* RaYbCuS3 (space group Cmcm): r2SCAN meta-GGA magnetic moment 0.00 μB/atom
* BiSb3O6 (space group P21): r²SCAN+rVV10 magnetic moment 0.00 μB/atom
* sodium silicide (NaSi) (space group #15): r²SCAN+rVV10 magnetic moment 0.00 μB/atom
* HfWCu₄ (space group #216): PBEsol+SOC magnetic moment 0.00 μB/atom
* LaNbSi (space group #129): r2SCAN meta-GGA magnetic moment 0.00 μB/atom
* CaCo₂O₆ (space group #162), +2.25% uniaxial strain parallel to [112̄0]: HSE06 hybrid DFT magnetic moment 0.44 μB/atom
* CeAsS (space group #62): r²SCAN+rVV10 (remark: the magnetic order is undecided) magnetic moment 0.32 μB/atom
* Co₄ZnAl₅ (space group #123): r2SCAN meta-GGA magnetic moment 0.00 μB/atom
* LaCeO₂Br₂ (space group #99): r²SCAN+rVV10 magnetic moment 0.00 μB/atom
* beta-FeMoO4 (space group C2/m): r²SCAN+U magnetic moment 0.00 μB/atom
* U₄FeGa₁₂ (space group #229): r2SCAN meta-GGA magnetic moment 0.00 μB/atom
* Y₂CoTiO₆ (space group #148): PBEsol+SOC (remark: doubtful) magnetic moment 0.18 μB/atom
* MnPtCu₂ (space group #139), up-up-down magnetic order: DFT (PBEsol) magnetic moment 0.34 μB/atom
* Co₂Ni₃Pt₂ (space group #12): r2SCAN meta-GGA magnetic moment 1.00 μB/atom
* CuFeO(PO₄) (space group #62): r²SCAN+U magnetic moment 0.00 μB/atom
* Fr2NaFeCl6 (space group Fm-3m), (110) surface, 11.0 Å film: HSE06 hybrid DFT magnetic moment 0.50 μB/atom